Formula	Symmetry	Case	Theory	Result
NbSe<sub>2</sub>Br<sub>2</sub>	C2/m, no. 12	electrons in the conduction band	HSE06 + spin-orbit coupling	maximum PF/τ at room temperature 38 ×10¹⁰ W/(m K² s); maximum PF/τ at 600 K 59 ×10¹⁰ W/(m K² s); maximum PF/τ at 900 K 67 ×10¹⁰ W/(m K² s)
matlockite-type calcium hydride bromide	-	-	r2SCAN+rVV10	Ca phonon band center 181 cm-1; H phonon band center 945 cm-1; Br phonon band center 103 cm-1
CaCdYZn	P4mm	-	PET-OMat-S (machine-learned potential)	volume 26 Å3/atom
CsNS<sub>3</sub>	R3m, no. 160	on the lattice of FrNS3	r2SCAN+SOC	theoretical bandgap energy 0.0 eV